Compound & Space group & Method & Remark & Result \\
\hline
Cs$_2$O$_3$S & P-3m1, trigonal & PBEsol & - & unit cell volume 276.2 Å³; number of formula units Z 2 \\
SnAs2Se4 & I-4m2 & PBEsol & - & unit cell volume (Z = 2) 334.2 Å³; volume per atom 23.87 Å³ \\
Cs$_4$GeP$_4$Se$_{12}$ & Pca2$_1$, orthorhombic & rev-vdW-DF2 & - & unit cell volume 2652 Å³; number of atoms in the cell 84; volume per atom 31.57 Å³ \\
BaCd$_2$K$_2$O$_4$ & C2/m, monoclinic & MACE-MPA-0+D3(BJ) (machine-learned potential) & - & unit cell volume (Z = 2) 366.2 Å³; volume per atom 20.34 Å³ \\
BeMg$_3$N$_2$O & P4/mmm, tetragonal & TPSS & - & unit cell volume 72.65 Å³; number of atoms in the cell 7 \\
AgCl$_4$Cs$_2$Li & I-42d, tetragonal & r2SCAN & - & unit cell volume 934.4 Å³; number of formula units Z 4; volume per atom 29.20 Å³ \\
KIO3 & P212121 & r2SCAN & - & unit cell volume (Z = 4) 358.4 Å³ \\
S$_4$SiSn & C2, monoclinic & PBEsol+D3 & doubtful: it relaxed to a cell whose proportions differ from the given one's by over 8% & unit cell volume 591.0 Å³; number of formula units Z 4 \\
Co$_6$Si$_4$Y & P-6m2, hexagonal & r2SCAN & - & unit cell volume (Z = 1) 133.0 Å³ \\
InRbSn$_2$Te$_6$ & P1, triclinic & r²SCAN+rVV10 & - & unit cell volume (Z = 1) 387.9 Å³ \\
Cd5Se3Te2 & Imm2 & PBEsol & - & unit cell volume 607.8 Å³; number of formula units Z 2 \\
CoPdPtRu & Pmmm, orthorhombic & PBE & - & unit cell volume (Z = 1) 56.44 Å³; volume per atom 14.11 Å³ \\
beta-Ta & P4$_2$/mnm, tetragonal & PBEsol & - & unit cell volume (30 atoms) 541.8 Å³ \\
AlP$_2$Sb & R3m, rhombohedral & PBEsol & - & unit cell volume (hexagonal axes, Z = 3) 304.2 Å³; volume per atom 25.35 Å³ \\
Ni2Ge & P63/mmc & PBEsol & - & unit cell volume 68.56 Å³; number of atoms in the cell 6 \\
GaO$_7$VW & Pm, monoclinic & PBE & - & unit cell volume (20 atoms) 621.8 Å³ \\